First-principles data

With DFT-r2SCAN, we obtain for AgAlHg₂Te₄ in I4̄2m a r2SCAN-calculated ε_inf of 10.65.
Calculations on Cd₂HgO₃ in R3̄m with DFT-r2SCAN yield a r2SCAN-calculated ε_inf of 5.72.
With DFT-r2SCAN, we obtain for Li₂SiO₃ (lithium metasilicate) in Cmc2₁ a r2SCAN-calculated ε_inf of 2.56.
With DFT-r2SCAN, we obtain for monoclinic strontium aluminate a r2SCAN-calculated ε_inf of 2.77.